First-principles data

compound	symmetry	theory	result
Li3Ca2NpS6	C2/m, No. 12	r2SCAN meta-GGA	unit cell volume (24 atoms) 497.8 Å³; volume per atom 20.74 Å³
Sr2ZrHfO6	Pmm2, No. 25	DFT (PBEsol)	volume of the conventional unit cell 139.8 Å³; number of formula units Z 1
ZrSiO4	I-4m2	DFT (PBE)	unit cell volume (12 atoms) 140.3 Å³
Cu2ZnSnS2Se2	Fmm2	r2SCAN meta-GGA	cell volume V 684.6 Å³; number of atoms in the cell 32; volume per atom 21.40 Å³
LiNO3	R-3c	r2SCAN meta-GGA	volume of the conventional unit cell (hexagonal axes, 30 atoms) 283.5 Å³
ZrNiGeSi	Pmn2_1, No. 31	r2SCAN+SOC	unit cell volume (8 atoms) 120.1 Å³; volume per atom 15.01 Å³
Bi2ICl	C2/m, No. 12	r2SCAN+rVV10	cell volume 572.6 Å³; number of formula units Z 4; volume per atom 35.79 Å³
La2AuGa	Amm2, No. 38	r2SCAN meta-GGA	cell volume V 223.8 Å³; number of atoms in the cell 8